DFT results

| formula | theory | W_sep [J m-2] | shortest interfacial contact distance [Å] | interfacial dipole energy [eV] |
|---|---|---|---|---|
| tetragonal BaSrTi2O6(100) [perovskite (110)] on orthorhombic perovskite YScO3(100) | r2SCAN+rVV10 | 2.87 | 1.90 | 0.22 |